NiMnVO5 in C2/c
functional: r2SCAN+U
cell volume V (32 atoms): 377.9 Å³

Cu2TiSeTe2 in Cmc2_1
functional: PBEsol
volume of the conventional unit cell: 489.4 Å³
number of formula units Z: 4
volume per atom: 20.39 Å³

La5SbSe4 in I4/mmm
functional: r2SCAN+rVV10
cell volume: 590.2 Å³
number of formula units Z: 2

CsCdScSe2S in Cmcm
functional: r2SCAN+rVV10
unit cell volume: 670.6 Å³
number of formula units Z: 4